Calculated properties

## YTi4N6 in Cmcm
DFT (r2SCAN) results
electrons per atom (filled shells, Y 4d): 1.4
band centre from the Fermi level (filled shells, Y 4d): -4.22 eV
electrons per atom (filled shells, Ti 3d): 2.2
band centre from the Fermi level (filled shells, Ti 3d): -4.43 eV
electrons per atom (filled shells, N 2p): 4.1
band centre from the Fermi level (filled shells, N 2p): -4.32 eV

## AgInMgPt in F-43m
DFT (r2SCAN) results
electrons per atom (filled shells, Pt 5d): 9.3
band centre from the Fermi level (filled shells, Pt 5d): -3.25 eV
electrons per atom (filled shells, Ag 4d): 9.8
band centre from the Fermi level (filled shells, Ag 4d): -5.61 eV
electrons per atom (filled shells, In 5s): 1.3
band centre from the Fermi level (filled shells, In 5s): -6.56 eV

## AsLa2Pd in Cmcm
r2SCAN+rVV10 results
electrons per atom (filled shells, As 4s): 1.5
band centre from the Fermi level (filled shells, As 4s): -10.25 eV
electrons per atom (filled shells, As 4p): 3.7
band centre from the Fermi level (filled shells, As 4p): -2.33 eV

## Tl3Ce3NpS8 in R-3m
r2SCAN+rVV10 results
electrons per atom (filled shells, Tl 6s): 1.9
band centre from the valence band top (filled shells, Tl 6s): -5.15 eV
electrons per atom (filled shells, Tl 6p): 0.9
electrons per atom (filled shells, Ce 5d): 1.7
electrons per atom (filled shells, Ce 4f): 1.2
band centre from the valence band top (filled shells, Ce 4f): -0.34 eV

## As4CaPd3Sr2 in P-4m2
DFT (r2SCAN) results
electrons per atom (filled shells, Pd 4d): 9.3
band centre from the Fermi level (filled shells, Pd 4d): -3.18 eV
electrons per atom (filled shells, As 4s): 1.7
band centre from the Fermi level (filled shells, As 4s): -10.89 eV
electrons per atom (filled shells, As 4p): 4.0
band centre from the Fermi level (filled shells, As 4p): -2.89 eV

## C14H14CuIN2O2 in Pc
r2SCAN+rVV10 results
electrons per atom (filled shells, N 2p): 3.2
band centre from the valence band top (filled shells, N 2p): -5.69 eV
electrons per atom (filled shells, H 1s): 0.6
band centre from the valence band top (filled shells, H 1s): -6.69 eV
electrons per atom (filled shells, Cu 3d): 9.7
band centre from the valence band top (filled shells, Cu 3d): -1.11 eV

## Na2CeYO4 in P2/m
r2SCAN+U results
electrons per atom (filled shells, Ce 5d): 1.3
band centre from the valence band top (filled shells, Ce 5d): -4.86 eV
electrons per atom (filled shells, Ce 4f): 1.2
band centre from the valence band top (filled shells, Ce 4f): -0.50 eV
electrons per atom (filled shells, Y 4d): 1.2
band centre from the valence band top (filled shells, Y 4d): -4.76 eV

## BaPt2Cd4 in P42/mnm
DFT (r2SCAN) results
electrons per atom (filled shells, Ba 5p): 6.0
band centre from the Fermi level (filled shells, Ba 5p): -13.62 eV
electrons per atom (filled shells, Pt 5d): 9.5
band centre from the Fermi level (filled shells, Pt 5d): -2.75 eV
electrons per atom (filled shells, Cd 4d): 10
band centre from the Fermi level (filled shells, Cd 4d): -9.11 eV

## CoLa7Pt4 in Cm
DFT (r2SCAN) results
electrons per atom (filled shells, Pt 5d): 8.9
band centre from the Fermi level (filled shells, Pt 5d): -3.64 eV

## Sc3SnZr in P21/m
DFT (r2SCAN) results
electrons per atom (filled shells, Sn 5p): 3.3
band centre from the Fermi level (filled shells, Sn 5p): -2.72 eV

## Ga2In2Sn in P4/mbm
DFT (r2SCAN) results
electrons per atom (filled shells, In 5s): 1.3
band centre from the Fermi level (filled shells, In 5s): -4.32 eV
electrons per atom (filled shells, In 5p): 1.5
band centre from the Fermi level (filled shells, In 5p): -3.97 eV
electrons per atom (filled shells, Ga 4s): 1.3
band centre from the Fermi level (filled shells, Ga 4s): -5.70 eV

## Br7KSn2Tl2 in Imm2
r2SCAN+rVV10 results
electrons per atom (filled shells, K 3p): 6.0
band centre from the valence band top (filled shells, K 3p): -13.88 eV
electrons per atom (filled shells, Tl 6s): 1.9
band centre from the valence band top (filled shells, Tl 6s): -4.54 eV
electrons per atom (filled shells, Tl 6p): 0.8
electrons per atom (filled shells, Sn 5s): 1.8

## Pb2Se6Sn3 in C2/m
r2SCAN+rVV10 results
electrons per atom (filled shells, Pb 6s): 1.9
band centre from the Fermi level (filled shells, Pb 6s): -7.83 eV
electrons per atom (filled shells, Pb 6p): 1.7
electrons per atom (filled shells, Sn 5s): 1.7
band centre from the Fermi level (filled shells, Sn 5s): -6.33 eV
electrons per atom (filled shells, Sn 5p): 1.8

## BaLa7Mn8O24 in Pm-3m
r2SCAN+U results
electrons per atom (filled shells, Ba 5p): 5.9
band centre from the Fermi level (filled shells, Ba 5p): -12.59 eV
electrons per atom (filled shells, La 5d): 1.1
band centre from the Fermi level (filled shells, La 5d): -4.73 eV
electrons per atom (filled shells, La 4f): 0.2
band centre from the Fermi level (filled shells, La 4f): -3.74 eV

## C17H14ClIO2S in P-1
r2SCAN+rVV10 results
electrons per atom (filled shells, S 3p): 2.8
band centre from the valence band top (filled shells, S 3p): -5.15 eV
electrons per atom (filled shells, I 5p): 4.9
band centre from the valence band top (filled shells, I 5p): -1.63 eV
electrons per atom (filled shells, Cl 3p): 5.1
band centre from the valence band top (filled shells, Cl 3p): -3.47 eV

## AsBaPRh2 in Cmcm
DFT (r2SCAN) results
electrons per atom (filled shells, As 4p): 3.9
band centre from the Fermi level (filled shells, As 4p): -4.06 eV
electrons per atom (filled shells, P 3p): 3.7
band centre from the Fermi level (filled shells, P 3p): -4.67 eV

## MnMo5W6 in P-1
DFT (r2SCAN) results
electrons per atom (filled shells, W 5d): 4.9
band centre from the Fermi level (filled shells, W 5d): -2.93 eV
electrons per atom (filled shells, Mo 4d): 5.2
band centre from the Fermi level (filled shells, Mo 4d): -2.87 eV
electrons per atom (filled shells, Mn 3d): 5.6
band centre from the Fermi level (filled shells, Mn 3d): -2.51 eV

## CoLa8Pt2 in C2/m
DFT (r2SCAN) results
electrons per atom (filled shells, Pt 5d): 8.8
band centre from the Fermi level (filled shells, Pt 5d): -3.63 eV

## K3NdS6Tb2 in C2/m
r2SCAN+rVV10 results
electrons per atom (filled shells, K 3p): 6.0
band centre from the valence band top (filled shells, K 3p): -12.66 eV
electrons per atom (filled shells, Nd 5d): 1.8
electrons per atom (filled shells, Tb 5d): 1.8
electrons per atom (filled shells, S 3p): 4.9
band centre from the valence band top (filled shells, S 3p): -1.37 eV

## SbTbZr in I4/mmm
r2SCAN+rVV10 results
electrons per atom (filled shells, Tb 5d): 2.3
band centre from the Fermi level (filled shells, Tb 5d): -1.86 eV
electrons per atom (filled shells, Zr 4d): 3.2
band centre from the Fermi level (filled shells, Zr 4d): -1.45 eV
electrons per atom (filled shells, Sb 5s): 1.4
band centre from the Fermi level (filled shells, Sb 5s): -9.91 eV

## C18H14O3 in P-1
r2SCAN+rVV10 results
electrons per atom (filled shells, C 2p): 2.7
band centre from the valence band top (filled shells, C 2p): -5.21 eV
electrons per atom (filled shells, H 1s): 0.7
band centre from the valence band top (filled shells, H 1s): -5.50 eV
electrons per atom (filled shells, O 2p): 4.4
band centre from the valence band top (filled shells, O 2p): -4.59 eV

## Ba3Ca5Sr in P63/mcm
DFT (r2SCAN) results
electrons per atom (filled shells, Ba 5p): 6.0
band centre from the Fermi level (filled shells, Ba 5p): -14.47 eV

## CoGaMo in I4mm
DFT (r2SCAN) results
electrons per atom (filled shells, Mo 4d): 5.3
band centre from the Fermi level (filled shells, Mo 4d): -2.69 eV
electrons per atom (filled shells, Co 3d): 7.9
band centre from the Fermi level (filled shells, Co 3d): -2.19 eV
electrons per atom (filled shells, Ga 4s): 1.0
band centre from the Fermi level (filled shells, Ga 4s): -7.62 eV

## SrLaScO4 in I4mm
DFT (r2SCAN) results
electrons per atom (filled shells, O 2p): 5.0
band centre from the valence band top (filled shells, O 2p): -1.45 eV

## NY3Zn in Pm-3m
DFT (r2SCAN) results
electrons per atom (filled shells, Y 4d): 2.0
band centre from the Fermi level (filled shells, Y 4d): -1.58 eV
electrons per atom (filled shells, Zn 3d): 9.9
band centre from the Fermi level (filled shells, Zn 3d): -6.32 eV
electrons per atom (filled shells, N 2p): 4.2
band centre from the Fermi level (filled shells, N 2p): -3.71 eV

## Ag5AuTe3 in C2/c
DFT (r2SCAN) results
electrons per atom (filled shells, Te 5p): 4.7
band centre from the Fermi level (filled shells, Te 5p): -3.55 eV

## AuBr6Cs2Pd in I4/mmm
r2SCAN+rVV10 results
electrons per atom (filled shells, Cs 5p): 6.0
band centre from the Fermi level (filled shells, Cs 5p): -7.46 eV
electrons per atom (filled shells, Pd 4d): 8.9
band centre from the Fermi level (filled shells, Pd 4d): -2.57 eV
electrons per atom (filled shells, Au 5d): 9.5
band centre from the Fermi level (filled shells, Au 5d): -3.58 eV

## C9H3BrOS2 in P-1
r2SCAN+rVV10 results
electrons per atom (filled shells, S 3p): 3.7
band centre from the valence band top (filled shells, S 3p): -3.71 eV
electrons per atom (filled shells, Br 4p): 5.0
band centre from the valence band top (filled shells, Br 4p): -2.87 eV

## La2N5V2 in P1
DFT (r2SCAN) results
electrons per atom (filled shells, La 5d): 1.3
band centre from the valence band top (filled shells, La 5d): -3.67 eV
electrons per atom (filled shells, La 4f): 0.2
band centre from the valence band top (filled shells, La 4f): -2.58 eV
electrons per atom (filled shells, V 3d): 3.2
band centre from the valence band top (filled shells, V 3d): -3.82 eV

## AuNi3Zn2 in P4/mmm
DFT (r2SCAN) results
electrons per atom (filled shells, Ni 3d): 9.0
band centre from the Fermi level (filled shells, Ni 3d): -1.55 eV
electrons per atom (filled shells, Au 5d): 9.7
band centre from the Fermi level (filled shells, Au 5d): -4.73 eV
electrons per atom (filled shells, Zn 3d): 10
band centre from the Fermi level (filled shells, Zn 3d): -7.38 eV

## Au2Pd6Zr in P42/mnm
DFT (r2SCAN) results
electrons per atom (filled shells, Zr 4d): 2.8
band centre from the Fermi level (filled shells, Zr 4d): -3.36 eV
electrons per atom (filled shells, Pd 4d): 9.3
band centre from the Fermi level (filled shells, Pd 4d): -2.58 eV
electrons per atom (filled shells, Au 5d): 9.6
band centre from the Fermi level (filled shells, Au 5d): -4.64 eV

## BaAg2RuBr8 in P-1
r2SCAN+rVV10 results
electrons per atom (filled shells, Ag 4d): 9.9
band centre from the valence band top (filled shells, Ag 4d): -2.42 eV
electrons per atom (filled shells, Ba 5p): 6.0
band centre from the valence band top (filled shells, Ba 5p): -12.20 eV
electrons per atom (filled shells, Ru 4d): 6.6
band centre from the valence band top (filled shells, Ru 4d): -2.95 eV